According to r2SCAN+rVV10, Tm5OsTe4 (C2/m) (remark: 4f moments left out) has a total spin moment per formula unit of 0.00 μB.

According to DFT-LDA, MnPd5 (Cmmm) has a total spin moment per formula unit of 4.63 μB.

At the GGA-PBEsol level, LaY2Co2B2C3 (I4/mmm) (remark: another spin order may be lower) shows a total spin moment per formula unit of 0.86 μB.

At the r²SCAN level, La2In3Ge3 (Pmmm) shows a total spin moment per formula unit of 0.00 μB.

According to r2SCAN+rVV10, CdVO3 (Pnma) (remark: the magnetic order is undecided) has a total spin moment per formula unit of 1.0 μB.

According to r²SCAN, NbO2 (Immm) has a total spin moment per formula unit of 0.00 μB.

At the r2SCAN+rVV10 level, Mg4CdTe5 (P21) shows a total spin moment per formula unit of 0.00 μB.

According to r²SCAN, Tl6Si2O7 (P-3) has a total spin moment per formula unit of 0.00 μB.